Calculated properties

| compound | space group | theory | result |
|---|---|---|---|
| hexagonal Ba3PBi | P-6m2 | GGA-PBE | unit-cell volume 249.1 Å³; number of formula units Z 1 |
| CoNi2Cu3Sn6 | R-3 | SOGGA | volume of the unit cell (hexagonal axes, 36 atoms) 618.2 Å³ |
| In3P2Sb | Cm | r²SCAN | volume of the conventional unit cell 689.5 Å³; number of formula units Z 4 |
| BeTaMoNi3 | P-3m1 | GGA-PBE | conventional cell volume (12 atoms) 145.4 Å³ |
| orthorhombic Pb4Sn2Se4TeS | Amm2 | MACE-MPA-0 (machine-learned potential) | cell volume 723.3 Å³; number of formula units Z 2 |
| cubic CdSe | F-43m | PBE+D3(BJ) | volume of the conventional unit cell (Z = 4) 230.6 Å³ |
| SrPdIn | Pnma | SevenNet-l3i5 (machine-learned potential) | unit cell volume 308.2 Å³; number of atoms in the cell 12 |
| tetragonal Mg3ScNi4 | P4/mmm | GGA-PBEsol | volume of the conventional unit cell 112.6 Å³; number of formula units Z 1 |
| tetragonal NbTiSb | P4/nmm | r²SCAN | unit-cell volume 113.8 Å³; number of atoms in the cell 6; volume per atom 18.97 Å³ |
| monoclinic CaBeB2O5 | C2 | r2SCAN+rVV10 | unit cell volume (Z = 2) 173.0 Å³ |
| orthorhombic Th4N2As2SO | C222 | LAK | unit-cell volume (Z = 2) 442.1 Å³ |
| MgCdBeS3 | P3m1 | GGA-PBEsol | conventional cell volume (Z = 1) 121.9 Å³ |
| cubic NbNiGe | F-43m | GGA-PBEsol | cell volume V (12 atoms) 183.8 Å³ |
| trigonal RaBaFe4O8 | P-31m | r2SCAN+U | volume of the unit cell 224.4 Å³; number of atoms in the cell 14 |
| triclinic LiAc4Ti3O12 | P-1 | r2SCAN+U | cell volume V 255.2 Å³; number of atoms in the cell 20 |
| cubic VPdGa | F-43m | r²SCAN | unit cell volume 197.0 Å³; number of formula units Z 4; volume per atom 16.42 Å³ |
| Li4YbAs2 | R-3m | r2SCAN+rVV10 | cell volume (hexagonal axes) 363.1 Å³; number of atoms in the cell 21 |
| orthorhombic Y2WO6 | Ccce | r²SCAN | volume of the unit cell (36 atoms) 463.7 Å³; volume per atom 12.88 Å³ |
| orthorhombic Nb2TiVO8 | Pmmm | GGA-PBE | unit cell volume (12 atoms) 135.0 Å³ |
| monoclinic Ta7VC4 | Pm | GGA-PBEsol | cell volume V (12 atoms) 159.2 Å³; volume per atom 13.26 Å³ |
| hexagonal Li8TiO6 | P63cm | MACE-MPA-0 (machine-learned potential) | conventional cell volume (30 atoms) 298.0 Å³ |
| orthorhombic Fe3Co2Ni7 | Pmm2 | EAM (force field) | unit cell volume (12 atoms) 133.6 Å³ |
| rhombohedral Si2CGe | R3m | PET-OMAD-S (machine-learned potential) | unit cell volume (hexagonal axes, 12 atoms) 180.2 Å³ |
| orthorhombic NaBF4 | - | GGA-PBEsol | unit cell volume 292.1 Å³; number of atoms in the cell 24 |
| W2MoSe2S4 | P3m1 | r2SCAN+rVV10 | unit-cell volume (Z = 1) 175.4 Å³ |
| cubic Tl3VS4 | I-43m | GGA-PBE | cell volume V 452.8 Å³; number of formula units Z 2; volume per atom 28.30 Å³ |
| monoclinic TaV3B4 | Pm | SevenNet-l3i5 (machine-learned potential) | conventional cell volume 77.77 Å³; number of atoms in the cell 8 |
| rhombohedral ScInO3 | R-3 | HSE06 | unit cell volume (hexagonal axes, Z = 6) 364.5 Å³; volume per atom 12.15 Å³ |
| cubic SbAuF6 | Fm-3m | GGA-PBEsol | unit-cell volume (Z = 4) 652.1 Å³ |
| Ca3Al2S6 | R3 | LDA | volume of the unit cell (hexagonal axes, Z = 3) 764.9 Å³ |
| tetragonal SrCu2As2 | P4/nmm | r²SCAN | cell volume V 185.9 Å³; number of atoms in the cell 10; volume per atom 18.59 Å³ |
| rhombohedral Cs2ClBr | R-3m | GGA-PBE | conventional cell volume (hexagonal axes) 567.4 Å³; number of formula units Z 3; volume per atom 47.28 Å³ |